With r²SCAN+U+rVV10, we obtain for In2VBr4 (Pbam) an energy above hull of 23 meV/atom and a density of 4.79 g/cm³.